DFT results

r²SCAN gives LaYGa2 in Fm-3m a formation energy of -0.63 eV per atom. r²SCAN gives FeGeSe in P2_1/c a distance to the next valence band of 0.00 eV. r2SCAN+rVV10 predicts that Tl3AgU2Te6 in C2/m has a states at the Fermi level per eV per atom of its element (Te 5p) of 0.052. r²SCAN gives SrIr2GeSi in P4/nmm a field gradient Vzz (Sr) of 3.15 ×10²¹ V/m², a field gradient's asymmetry (Sr) of 0.00, a quadrupole coupling size (Sr) of 23.2 MHz, a highest NQR line (Sr) of 3.87 MHz, a field gradient Vzz (Ge) of -6.52 ×10²¹ V/m² and a field gradient's asymmetry (Ge) of 0.00. r2SCAN+rVV10 predicts that amorphous Ta0.76Nb0.24O2.5 (remark: a learned potential made the glass) has a density of 6.640 g/cm³, a Young's modulus of 91.060 GPa, a mean coordination of the cations of 5.619, a mean bond length of 1.954 Å and a formation energy of -2.985 eV/atom. r²SCAN gives Sr3ZrF10 in Cmcm (remark: has imaginary modes) a most imaginary phonon frequency of -62 cm-1, a highest phonon frequency of 597 cm-1 and a highest longitudinal phonon frequency at gamma of 597 cm-1. r²SCAN gives LuPtIn in P-62m a bulk modulus of 118 GPa. r²SCAN gives Ba2Nb2O7 in C2/m a vibrational free energy (50 K) of 58 meV/atom, a vibrational free energy (100 K) of 54 meV/atom, a vibrational free energy (200 K) of 39 meV/atom, a vibrational free energy (298 K) of 15 meV/atom, a vibrational free energy (600 K) of -95 meV/atom and a vibrational free energy (1000 K) of -297 meV/atom. r²SCAN predicts that Nb2MnRu in Fm-3m has a permittivity at 633 nm (ε1) of -4.7 and a permittivity at 633 nm (ε2) of 40. r2SCAN+rVV10 gives C2H8Hg3NSb3Se8 in Aem2 a mean electron effective mass of 0.93 electron masses. GGA-PBEsol predicts that Pd2Al in P63/mmc has a volume of 14.3 Å³ per atom. r2SCAN with HSE06 band edges gives Mg at the Y position (Mg_Y) in Y4GeO8 in Pnma (on the 8d position, fractional coordinates 0.1, 0.01, 0.53) a transition level above valence band (+2/+1) of 0.84 eV, a transition level below conduction band (+2/+1) of 4.17 eV, a transition level above valence band (+1/-1) of 1.29 eV and a transition level below conduction band (+1/-1) of 3.72 eV. PET-OMAD-S (machine-learned potential) predicts that ordered YSi0.5Ge1.5 in C222_1 has a formation energy of -0.60 eV per atom. HSE06 with spin-orbit coupling gives Pb2Bi2Te2Se3 in P-3m1 a band gap by HSE06 with spin-orbit coupling of 0.07 eV and an inversion energy by HSE06 (negative if inverted) of -0.07 eV. r²SCAN gives Ni9Si4B2 in I-42m an interband ε2 (3 eV) of 12 and an interband ε2 (5 eV) of 9.5. r2SCAN+SOC gives 3R-WSe2 in R3m (remark: The undoped crystal's own electrons and holes change the coefficient by 10 μV/K or more up to 10¹⁸ per cm³ at 900 K, and the second set's often at heavier doping and lower temperature too. Those values hang on the gap, and on giving electrons and holes the same relaxation time. r2SCAN usually makes a gap too narrow. HSE06 gives these bands a gap of 1.36 eV) a undoped Seebeck coefficient with scattering by density of states (600 K) of -28 μV/K and a undoped Seebeck coefficient with scattering by density of states (900 K) of 26 μV/K. r²SCAN gives Ba3InRhO6 in R-3c (at 600 K) a frequency below which heat is carried in 100 nm grains (50%) of 72 cm-1 and a frequency below which heat is carried in 100 nm grains (90%) of 203 cm-1. HSE predicts that Si2GeSn in P3m1 has a formation energy of 0.12 eV per atom. GGA-PBEsol predicts that a (211) slab of RbK3Li12Si4O16 in I4/m (remark: may be polar) has a surface energy of 0.69 J/m². a hydrogen-like model (on r2SCAN+rVV10's band mass) gives N at the Se position (N_Se) in Ag2CdSiSe3S in Cm (remark: a hydrogen-like estimate) a defect's acceptor level, above the valence-band top of 0.11 eV and a defect's deepest level, from the nearer band edge of 0.11 eV. r²SCAN predicts that PuRhGa in P-62m has a field gradient Vzz (Ga) of 2.34 ×10²¹ V/m², a field gradient's asymmetry (Ga) of 0.97, a quadrupole coupling size (Ga) of 9.68 MHz and a highest NQR line (Ga) of 5.55 MHz. r²SCAN predicts that La3YS4 in C2/m has a mean Bader charge (La) of 1.54 e, a mean Bader charge (Y) of 1.82 e and a mean Bader charge (S) of -1.61 e. rVV10 gives Zn3CdAt8 in P-3m1 a volume of 36.7 Å³ per atom. r2SCAN+rVV10 predicts that 3C-Ag (111) on top of hexagonal Re (0001) has a work of separation of 3.27 J/m², a shortest distance across of 2.91 Å and a contact potential of -0.35 eV. diffusion Monte Carlo on cohesion (with LDA's fixed nodes, against r2SCAN) predicts that Ba3AlP3 in Cmce has a correction by diffusion Monte Carlo to the cohesive energy of -0.06 eV per atom. r²SCAN gives La2Rh2Cd in P4/mbm (remark: metallic, and in good metals electrons carry most of the heat) a bulk over shear modulus of 3.89, a longitudinal sound speed of 3.57 km/s, a transverse sound speed of 1.56 km/s, a mean sound speed of 1.77 km/s, a Debye temperature of 184 K and a minimum lattice thermal conductivity of 0.46 W/(m K). PBEsol+DMFT predicts that RuNi4 in R-3m has a largest lasting moment of a d shell in the paramagnet of 0.330 μB, a largest instantaneous moment of a d shell of 1.558 μB and a mass enhancement of the quasiparticles of 2.077. r2SCAN shifted to the HSE06 gap predicts that BiAuO2 in P21/m has a theoretical onset above band gap of 0.66 eV, an onset of direct absorption at 10 per μm of 3.04 eV, a direct absorption at 589 nm of 0.00 per μm and an efficiency of an ideal solar cell 0.5 μm thick by direct absorption of 8.6 %. r2SCAN shifted to the HSE06 gap gives RbBa2TaO5 in Immm a refractive index at 589 nm (along a) of 1.96, a refractive index at 589 nm (along b) of 1.95 and a refractive index at 589 nm (along c) of 2.02. r²SCAN gives Tl3Mg2F7 in I4/mmm a field gradient Vzz (Mg) of -0.31 ×10²¹ V/m², a field gradient's asymmetry (Mg) of 0.00, a quadrupole coupling size (Mg) of 1.50 MHz and a highest NQR line (Mg) of 0.449 MHz. HSE gives Sr3AsClBr2 in P4/mmm a theoretical smallest direct gap of 2.322 eV. r²SCAN gives ScAsO4 in Cmcm a quadrupole coupling size (As) of 39.1 MHz and a highest NQR line (As) of 20.6 MHz.